Computed values

r2SCAN+U+rVV10 gives monoclinic manganese gallium bromide (MnGa₂Br₈) (C2/m, monoclinic) a volume of 31 Å³ per atom.